Task: estimate the optB86b-vdW result for rhombohedral V2CGe (space group R-3m).
Answer: conventional cell volume (hexagonal axes) 143.9 Å³ and number of atoms in the cell 12

Task: estimate the DFT-r2SCAN result for cubic Be13Sb (space group Fm-3c).
Answer: cell volume V 1083 Å³, number of formula units Z 8 and volume per atom 9.670 Å³

Q: What does DFT-r2SCAN give for cubic antiperovskite Rb3OBr?
A: The cell volume V is 165.3 Å³ and the number of formula units Z is 1.

Task: estimate the DFT (LDA) result for tetragonal Ta5Se4 (space group I4/m).
Answer: volume of the conventional unit cell 321.6 Å³ and number of formula units Z 2

Task: estimate the DFT-PBE result for monoclinic K4P3Br3 (space group Cm).
Answer: unit cell volume 847.9 Å³, number of formula units Z 2 and volume per atom 42.39 Å³

Task: estimate the DFT (LDA) result for cubic Fe7Pd (space group Im-3m).
Answer: volume of the conventional unit cell 179.1 Å³ and number of atoms in the cell 16

Task: estimate the PBE+U result for Rb4NiMn2O6 (space group C2/m).
Answer: conventional cell volume 516.4 Å³ and number of atoms in the cell 26

Task: estimate the DFT-PBEsol result for rhombohedral Bi3Sb3WO12 (space group R3).
Answer: unit cell volume (hexagonal axes) 859.0 Å³ and number of atoms in the cell 57

Task: estimate the DFT-PBE result for B2 RuSi.
Answer: unit-cell volume (2 atoms) 25.32 Å³

Task: estimate the r²SCAN+rVV10 result for monoclinic K5V2S6 (space group C2/c).
Answer: cell volume V (Z = 4) 1501 Å³ and volume per atom 28.86 Å³

Q: What does r²SCAN+D3(BJ) give for triclinic C14H4S12 (space group P-1)?
A: The volume of the conventional unit cell is 454.6 Å³ and the number of atoms in the cell is 30.

Q: What does DFT-HSE06 give for monoclinic NbV7B8 (space group C2)?
A: The volume of the unit cell (32 atoms) is 292.6 Å³ and the volume per atom is 9.144 Å³.

Task: estimate the DFT-PBEsol result for tetragonal Cu3PS4 (space group I-42m).
Answer: unit cell volume 268.3 Å³ and number of atoms in the cell 16

Task: estimate the DFT-PBEsol result for Sc2InYN4 (space group R-3m).
Answer: cell volume V (hexagonal axes) 295.3 Å³ and number of atoms in the cell 24

Q: What does DFT-PBEsol give for monoclinic Ga5As4Sb (space group Cm)?
A: The unit cell volume (20 atoms) is 481.3 Å³.

Q: What does DFT-PBE give for hexagonal CaPt3Al2 (space group P6/mmm)?
A: The unit cell volume (Z = 1) is 108.2 Å³.

Task: estimate the BEEF-vdW result for orthorhombic ZnHg3Se2Te2 (space group Cmm2).
Answer: conventional cell volume 526.5 Å³ and number of formula units Z 2

Q: What does DFT-r2SCAN give for tetragonal NiPt9Zn2 (space group P4/mmm)?
A: The cell volume is 175.3 Å³ and the number of atoms in the cell is 12.

Q: What does DFT-r2SCAN give for KLa2Pt3As3 (space group P-6m2)?
A: The unit cell volume is 215.4 Å³ and the number of atoms in the cell is 9.

Q: What does rSCAN give for zinc blende AlN?
A: The unit cell volume is 82.96 Å³ and the number of formula units Z is 4.

Q: What does DFT-r2SCAN give for Na2Cu2NpS4 (space group C2/m)?
A: The volume of the conventional unit cell is 359.1 Å³ and the number of atoms in the cell is 18.

Q: What does DFT-PBE give for orthorhombic PdFePtNi (space group Pmmm)?
A: The unit cell volume (4 atoms) is 54.54 Å³ and the volume per atom is 13.63 Å³.

Q: What does MACE-MPA-0 (machine-learned potential) give for tetragonal HfZr2O6 (space group I4/mmm)?
A: The conventional cell volume is 202.6 Å³ and the number of atoms in the cell is 18.

Task: estimate the DFT-r2SCAN result for orthorhombic HgSO4 (space group Pmn21).
Answer: unit cell volume 154.1 Å³ and number of formula units Z 2